DFT results

Ba2PdAu [P4/mmm, tetragonal]
functional: r2SCAN
mean Bader atomic volume of barium: 26.8 Å^3
mean Bader atomic volume of palladium: 32.3 Å^3
mean Bader atomic volume of gold: 34.9 Å^3